{"compound": "cubic Cd3BeSe4", "space_group": "No. 215", "system": "at 300 K", "method": "r2SCAN+rVV10", "frequency below which heat is carried in 100 nm grains (50%) [cm-1]": 45, "frequency below which heat is carried in 100 nm grains (90%) [cm-1]": 88}
{"compound": "orthorhombic SrCaZnAsP", "space_group": "No. 36", "system": "at 300 K", "method": "DFT-r2SCAN", "frequency below which heat is carried in 100 nm grains (50%) [cm-1]": 60, "frequency below which heat is carried in 100 nm grains (90%) [cm-1]": 176}